TaMoW2Co8 (P3m1) was studied in HISS+SOC, where its cell volume V (Z = 1) equals 140.7 Å³.
Within PBEsol, zinc-blende AlAs is found to have a cell volume (8 atoms) of 182.7 Å³ and a volume per atom of 22.84 Å³.
Within rev-vdW-DF2, Pb3BiAuS5 (Cm) is found to have a cell volume of 504.8 Å³ and a number of formula units Z of 2.
Within SOGGA, NbRu2Cu (P4/mmm) is found to have a volume of the unit cell (4 atoms) of 54.63 Å³ and a volume per atom of 13.66 Å³.
Within r2SCAN0, NaBaP3O9·3H2O (P-1) is found to have a cell volume of 539.1 Å³ and a number of formula units Z of 2.
Within PBEsol, LaCoAl (C2/m) is found to have a conventional cell volume (Z = 4) of 233.0 Å³.
Within SevenNet-l3i5+D3(BJ) (machine-learned potential), ScAgSe2 (R3m) is found to have a volume of the unit cell (hexagonal axes, 12 atoms) of 278.8 Å³.
Within r2SCAN, SrCaOs4As4 (Cmmm) is found to have a unit-cell volume (20 atoms) of 387.0 Å³.